Simulation summary

We ran PBEsol, harmonic on CaZrN₂ in R3̄m and found that its PBEsol first phonon gap edge ratio (upper/lower, 1 if gapless) is 1, its zero-point vibrational energy calculated with PBEsol is 62.0 meV/atom and its phonon entropy at 298 K calculated with the PBEsol functional is 74.0 J/(mol K).